Q: What does r²SCAN give for hexagonal AuNb4C2S (P-6m2)?
A: The C quadrupolar asymmetry parameter ηQ is 0.00, the main component Vzz of the EFG tensor at S is 3.65 ×10²¹ V/m², the S quadrupolar asymmetry parameter ηQ is 0.00, the unsigned quadrupole coupling constant (QCC) of S is 6.12 MHz and the frequency of the uppermost S NQR line is 3.06 MHz.

Q: What does HSE give for the (100) surface plane of orthorhombic LaSi3N5 (P2_12_12_1) (top layer La (out of La2Si6), then N (out of 3 N), N, 2 N (out of 3 N), N, LaSi6 (out of La2Si6) and N, from the bulk band edges)?
A: The E_vac − E_VBM is 4.95 eV.

Q: What does r2SCAN+rVV10 give for trigonal Sn2RbCsSb2 (P3m1)?
A: The hole effective mass in the ab plane is 0.75 m_0 and the hole eff. mass (c direction) is 0.14 m_0.

Task: estimate the r²SCAN result for orthorhombic Ca3SiP4 (Pnma).
Answer: E_f -1.00 eV per atom